Simulation summary

[r²SCAN] B2MnMo4Si in I4/mcm: DOS at the Fermi level = 0.53 per eV per atom
[r²SCAN] LaYCrO6 in P-1: cell volume per atom = 13 Å³/atom
[r²SCAN] RaGa2Sb2O7 in R32: CBM effective mass = 1.00 m_0
[r²SCAN with HSE06 band edges] InAl2P3 in Cc, P on In's site, in the growth that favours it most (remark: further charges may be stable): defect formation energy at the valence band maximum (q = +2) = -0.26 eV, defect formation energy at the valence band maximum (q = +1) = 0.77 eV, defect formation energy at the valence band maximum (q = 0) = 2.12 eV
[r²SCAN+rVV10] ClMgSbSr in P4/nmm: volumetric mass density = 4.03 g cm⁻³, decomposition energy ΔEd (compound minus competing phases) = 41 meV/atom, atomisation energy per atom = 3.61 eV atom⁻¹
[r²SCAN+U] Bi2NiO6Pt in R3, 600 K: upper cut-off frequency enclosing 50% of the integrated spectral thermal conductivity κ(ω) = 40 cm-1, upper cut-off frequency enclosing 90% of the integrated spectral thermal conductivity κ(ω) = 86 cm-1
[r²SCAN] AlTi3Zn2 in P4/mmm: average atomic basin volume of titanium from Bader analysis = 12.4 Å^3, average atomic basin volume of zinc from Bader analysis = 18.5 Å^3, average atomic basin volume of aluminum from Bader analysis = 19.6 Å^3
[HSE06 + spin-orbit coupling] As4BeMgSn2 in I-4, CB electrons: S at carrier concentration 1e+18 cm⁻³ and T = 900 K = -559 uV/K, S at carrier concentration 1e+19 cm⁻³ and T = 900 K = -364 uV/K, S at carrier concentration 1e+20 cm⁻³ and T = 900 K = -192 uV/K, S at carrier concentration 1e+21 cm⁻³ and T = 900 K = -105 uV/K
[r²SCAN+U] F11Np2U in Ibam: 5f-projected electron count per Np site in the occupied bands = 3.8, barycentre of the filled part of the Np 5f band referenced to the Fermi energy = -1.52 eV, 2p-projected electron count per F site in the occupied bands = 5.5, barycentre of the filled part of the F 2p band referenced to the Fermi energy = -5.63 eV
[PBEsol+DMFT at 600 K with a fixed double counting, paramagnetic] CCr3Ge in Cmcm, double counting: fixed, bands: pbesol, kelvin: 600: paramagnetic DMFT band gap = 0.0 eV, m*/m_band (DMFT) = 2.08, linear specific-heat coefficient γ (DMFT, per f.u.) = 32.6 mJ/(mol K²), maximum persistent local magnetic moment along one axis in the paramagnetic state (DMFT) = 1.17 μB, largest equal-time local moment ⟨m_z²⟩^(1/2) from dynamical mean-field theory (DMFT) = 2.31 μB
[r²SCAN+rVV10] C14H28CuN2O12S2 in P-1: Pugh's ratio B/G = 2.62, P-wave velocity VP = 4.07 km/s, shear wave velocity = 2.05 km/s, average speed of sound = 2.30 km/s, T_Debye = 328 K, minimum lattice thermal conductivity κ_min = 1.0 W/(m·K)
[r²SCAN+rVV10] a-Te0.4Si0.36Ge0.24 (remark: a learned potential made the glass; this method failed its lab check; its conductivities tend to be low): Allen-Feldman thermal conductivity at 600 K = 0.166 W/(m·K)
[PBEsol] CsKNa2Te2 in P4mm: lowest zone-center optical phonon frequency (negative if imaginary) = 50.90 cm-1, average electronic part of the relative permittivity = 4.432, polarization-averaged long-wavelength refractive index = 2.105
[r²SCAN+rVV10] Tl5AsTe in P21/m: DOS at the Fermi level (SOC included) = 0.21 per eV per atom
[HSE06] OsSe2Cl12 in Fdd2: calculated band-gap energy = 1.4 eV
[r²SCAN+rVV10] BaK2S4Th in P2/m: distance between the nearest thorium and sulfur atoms = 2.76 Å, distance between the nearest barium and sulfur atoms = 3.09 Å, distance between the nearest potassium and sulfur atoms = 3.15 Å